Computed values

CaMnF6 (space group C2/m), (100) slab, t_film = 3.9 Å | r²SCAN | surface electron affinity 5.71 eV
KGeF3 (space group P2_1/m) | r2SCAN+rVV10 | nearest neighbours (Ge–F) 1.84 Å | nearest neighbours (K–F) 2.67 Å
Mg2ZrIr2 (space group Cmmm) | r²SCAN | colour CIELAB (L*) 82 | colour CIELAB (a*) -4 | colour CIELAB (b*) 12 | colour CIELAB (C*) 13
K2TiCl4F (space group P4/mmm) | HSE06 | sizes of the largest moments within atomic spheres (Ti) 0.69 μB